DFT results

Calculations on a Pm3̄m Sc₃InN(110)/Immm Rb₂PtS₂(011) stack with r²SCAN+rVV10 with HSE06 band edges (remark: this method failed a lab check: a barrier's change between two metals on one substrate) yield a φBn of 0.63 eV and a φBp of 1.78 eV.

With DFT-LDA, we obtain for Mg₂NaCsSb₂ (P4mm, #99) a mean atomic volume of 32.1 Å³/atom.

Calculations on IrTh₆S₄ (Cmcm, #63) with r²SCAN yield an E_f of -1.63 eV atom⁻¹.

With r²SCAN, we obtain for AlCuHf (P6̄2m, #189) an average interband contribution to Im(ε) in the 800–2500 nm range of 41.